Within r²SCAN+rVV10, Sc4Bi3Te (space group P63/mmc) is found to have a net magnetic moment of 0.00 μB per formula unit.
monoclinic Li$_3$(NH$_2$)$_2$Br (space group C2, monoclinic) was studied in HSE06+D3, where its net magnetic moment equals 0.00 μB per formula unit.
monoclinic dibarium trisilicate (Ba$_2$Si$_3$O$_8$) (space group P2$_1$, monoclinic) was studied in DFT (r2SCAN), where its net magnetic moment equals 0.00 μB per formula unit.
monoclinic ZnNiSb$_2$O$_5$ (space group P2$_1$/c, monoclinic) was studied in r²SCAN+U+rVV10 (remark: the magnetic order is undecided), where its net magnetic moment equals 1.00 μB per formula unit.